Ti6Zn5CoN2 [Imma] (far pair) was studied in PBEsol, where its electronic DOS in a window of about ±0.4 eV centered on the Fermi energy equals 0.756 states/eV per atom and its defect–defect interaction energy (negative if attractive) equals -0.038 eV.
rhombohedral GaNiMgSr [R3m] was studied in PBEsol, where its electronic DOS in a window of about ±0.4 eV centered on the Fermi energy equals 0.644 states/eV per atom.
trigonal Pt2Sn2TaSe10 [P-3m1] was studied in LDA, where its electronic DOS in a window of about ±0.4 eV centered on the Fermi energy equals 0.238 states/eV per atom.
Within r2SCAN, gold replacing silver in tetragonal AgLa3Mg2 [P4/mmm] (sublattice concentration 1/4) is found to have an electronic DOS in a window of about ±0.4 eV centered on the Fermi energy of 0.972 states/eV per atom.
ZrTiMn2Cu8Ga4 [I4/mmm] was studied in r2SCAN, where its electronic DOS in a window of about ±0.4 eV centered on the Fermi energy equals 0.325 states/eV per atom, its spin polarization P close to the Fermi level equals 12.17 % and its highest spin magnetic moment among all atomic sites equals 3.943 μ_B.
Within rev-vdW-DF2, trigonal CrTiZr2S8 [P-3m1] (constrained to the Zr2TiTaS8 lattice) is found to have an electronic DOS in a window of about ±0.4 eV centered on the Fermi energy of 0.315 states/eV per atom, a spin polarization P close to the Fermi level of 49.95 % and a highest spin magnetic moment among all atomic sites of 2.472 μ_B.
Within r2SCAN+SOC, triclinic Cr3Mo3W6C7N5 [P1] (under biaxial strain of +1% in the (001) plane) is found to have an electronic DOS in a window of about ±0.4 eV centered on the Fermi energy of 0.340 states/eV per atom.
Within EV93, a neutral missing titanium atom (13-fold site) in hexagonal Al2NiTi6 [P-62m] (27-atom supercell) is found to have an electronic DOS in a window of about ±0.4 eV centered on the Fermi energy of 1.033 states/eV per atom.
Within r2SCAN, a neutral phosphorus antisite on the cobalt site in tetragonal Co2SrGeP [I4mm] (25-atom supercell) is found to have an electronic DOS in a window of about ±0.4 eV centered on the Fermi energy of 0.490 states/eV per atom.
Within MS-PBEl, Sc2Zr3N4 [P-3m1] is found to have an electronic DOS in a window of about ±0.4 eV centered on the Fermi energy of 0.348 states/eV per atom.
Within PBEsol, BaIn4Ge2 [P42/mnm] is found to have an electronic DOS in a window of about ±0.4 eV centered on the Fermi energy of 0.469 states/eV per atom.
orthorhombic Rh2CoSe2S2 [Imma] was studied in r2SCAN, where its electronic DOS in a window of about ±0.4 eV centered on the Fermi energy equals 0.621 states/eV per atom.
Within HSE06, carbon replacing sulfur in tetragonal Cu3AsS4 (sublattice concentration 1/16) is found to have an electronic DOS in a window of about ±0.4 eV centered on the Fermi energy of 0.172 states/eV per atom.
Within PBEsol, triclinic Nb2Ta2Hf [P-1] is found to have an electronic DOS in a window of about ±0.4 eV centered on the Fermi energy of 1.353 states/eV per atom and a Γ-point frequency of the computational cell's topmost phonon branch of 178.7 cm^-1.
Within r2SCAN, trigonal B2NP [P3m1] is found to have an electronic DOS in a window of about ±0.4 eV centered on the Fermi energy of 0.171 states/eV per atom.
hexagonal Pd2GdSi3 [P6/mmm] was studied in PBEsol+SOC, where its electronic DOS in a window of about ±0.4 eV centered on the Fermi energy equals 0.610 states/eV per atom, its highest spin magnetic moment among all atomic sites equals 6.677 μ_B and its maximum absolute site-resolved orbital moment m_orb equals 0.128 μ_B.